Calculated properties

| compound | space group | case | functional | remark | result | expt. |
|---|---|---|---|---|---|---|
| Pb3Ge2SeTe4 | R3m | - | PBEsol | - | lowest q = 0 optical phonon frequency ν_opt (minus sign if imaginary) -30.54 cm⁻¹ | - |
| C6H22N4O16P4Zn4 | P-1 | - | r2SCAN+rVV10 | - | elastic constant C24 -3.6 GPa; elastic constant C25 -1.8 GPa; elastic constant C26 5.5 GPa; elastic constant C34 16.8 GPa; elastic constant C35 5.4 GPa; elastic constant C36 -2.0 GPa | - |
| Nb3CoAl2C | Fd-3m | - | r2SCAN | - | density of states at the Fermi level 0.50 per eV per atom | - |
| Zn2VIO7 | Pc | - | r2SCAN | - | powder SHG coefficient 2.79 pm/V; max. d_SHG (all polarizations parallel) 4.29 pm/V; nonlinear optical Miller delta δM 0.078 pm/V | - |
| cubic InP(110)/cubic K2Te(111), lattice match 2 | - | - | r2SCAN+rVV10 | - | work of separation 0.261 J/m2; minimum atom–atom distance between film and substrate 2.91 Å; interfacial dipole 1.69 eV | - |
| Ni2BeAl | Fm-3m | (111) surface, spin-restricted | r2SCAN | - | surface formation energy 2.34 J/m2 | - |
| Mg3Ni2Ge | Fd-3m | - | r2SCAN | - | real part of the relative permittivity at 633 nm -11; absorptive part ε2 of the complex permittivity for 633 nm light 23 | - |
| LiTaSiO5 | C2/c | - | HSE06 | - | calculated lowest direct bandgap 5.45 eV; calculated Eg (with SOC) 5.41 eV; calculated spin-orbit-corrected direct band-gap energy 5.41 eV | - |
| monoclinic SnNb2O6(100)/cubic C(110) | - | - | r2SCAN+rVV10 | - | minimum atom–atom distance between film and substrate 2.23 Å | - |
| VSCl | C2/m | sheet, 1 layer | HSE12s | - | largest single-site spin moment (m_max) 1.875 Bohr magnetons | - |
| RbCaCrCl6 | P-31c | - | r2SCAN+U+rVV10 | - | mn* parallel to the (001) plane 23 m0; electron effective mass along c 44 m0 | - |
| melt-quenched amorphous Zr0.58Ta0.3Si0.12O2.15 | - | - | r2SCAN+rVV10 | a learned potential made the glass | ion-clamped dielectric constant 4.37; εs 21.8 | - |
| Sn6TeSe | Pmmm | 1 + 1 superlattice | PBEsol | - | volumetric mass density 6.827 g/cc; average nearest-neighbour interatomic distance 2.991 Å; lattice parameter a 4.291 Å; cell length b 6.125 Å; unit-cell parameter c 8.504 Å; average nearest-neighbor distance around Se (CN = 6) 2.977 Å | - |
| Hf2Ti4In2N | I4/mmm | - | r2SCAN | - | principal component of the electric field gradient at the hafnium site -29.7 ×10²¹ V/m²; asymmetry parameter of the electric field gradient at Hf 0.07; magnitude of the Hf quadrupole coupling constant 2420 MHz; highest pure quadrupole resonance frequency of hafnium 518 MHz; principal component of the electric field gradient at the titanium site -7.96 ×10²¹ V/m²; asymmetry parameter of the electric field gradient at Ti 0.05 | - |
| Fr2Mg3F8 | C2/m | - | r2SCAN | - | mh at 5° to the (100) plane normal 3.2 m0; effective hole mass parallel to b 5.7 m0; hole effective mass at 5° from the c axis 8.1 m0 | - |
| Mn3PdAl4 | Pmmm | - | r2SCAN | - | elastic constant C44 62.9 GPa; elastic constant C55 107 GPa; elastic constant C66 115 GPa | - |
| HfZrBi | I4mm | neutral vacancy on the Zr sublattice (V_Zr), 27-atom cell, μi = μi(pure element) | HSE06 | doubtful: it includes the strain energy of another functional's geometry | defect formation energy 1.78 eV | - |
| I-42d CuAlTe2(001) on F-43m InAs(100), fit 2 | - | - | r2SCAN+rVV10 with dielectric-dependent hybrid r2SCAN band edges | not checked against measurements | valence band offset of CuAlTe2 with respect to InAs 0.31 eV; conduction band offset of CuAlTe2 with respect to InAs 2.25 eV | - |
| Sr2MnCrCmO7 | I4mm | - | r2SCAN+U | - | atomic volume 12.2 A^3/atom | - |
| CaAgGa2 | Pnma | - | r2SCAN | - | Ga–Ga nearest-neighbor distance 2.63 Å; nearest-neighbour Ag–Ga distance 2.73 Å; nearest-neighbour Ca–Ga distance 3.03 Å | - |
| FeRh5Al6 | Immm | - | r2SCAN | - | modulus of elasticity in shear 126 GPa; modulus of elasticity 313 GPa; Poisson ratio 0.24; volumetric mass density 7.85 g/cc; hydrostatic bulk modulus 202 GPa; elastic anisotropy (universal index) 0.01 | - |
| Ba3LaTa3O12 | R3m | - | HSE06 | - | electronic part of the relative permittivity (εel) 4.42; optical refractive index 2.10; birefringence δ 0.063; R (below Eg) 0.126; optical polarizability 33.6 Å³ per formula unit | Ba3LaTa3O12 (phase not stated): refractive index 2.021 (at 589 nm, least principal value) |
| Sr2As | R-3m | - | r2SCAN+rVV10 | the magnetic order is undecided | maximum on-site magnetic moment 0.07 Bohr magnetons; net magnetization 0.07 T; magnitude of the spin polarisation P at the Fermi energy 39 % | - |
| PuSe2IBr | P-1 | - | HSE06 | - | calculated electronic band gap 0.91 eV | - |
| KZnSeF | P63mc | - | r2SCAN | - | mn* parallel to the (001) plane 0.17 m0; electron effective mass along c 0.74 m0 | - |
| ZrCrGe | P-62m | - | r2SCAN | - | local magnetic moment on Zr -0.37 Bohr magnetons; local magnetic moment on Cr 2.57 Bohr magnetons | - |
| Y3GaS6 | Cmc21 | Ga antisite on the S site (Ga_S), 4a (0, 0.46, 0.77) | r2SCAN with HSE06 band edges | further charges may be stable | number of unpaired electrons per defect of charge +3 0.00; number of unpaired electrons per defect of charge +2 1; number of unpaired electrons per defect of charge +1 0.00; number of unpaired electrons per defect of charge 0 1; number of unpaired electrons per defect of charge -1 2; number of unpaired electrons per defect of charge -2 1 | - |
| CoSnSi | F-43m | - | LDA | - | lowest q = 0 optical phonon frequency ν_opt (minus sign if imaginary) 234.5 cm⁻¹ | - |
| ScHf2Al2 | P4/mbm | - | r2SCAN | - | calculated electronic band gap 0.00 eV | - |
| N2S3O5 | P21/c | - | r2SCAN+rVV10 | - | calculated electronic band gap 3.01 eV | - |
| LaZnGa6 | P4/mmm | - | r2SCAN | - | wavelength at the reflectance minimum 520 nm; reflectivity at the dip wavelength 59 % | - |
| LiBaMnS3 | P21/m | - | r2SCAN | - | effective hole mass parallel to b 1.5 m0; hole effective mass at 4° from the c axis 1.9 m0; mh at 4° to the (100) plane normal 7.2 m0 | - |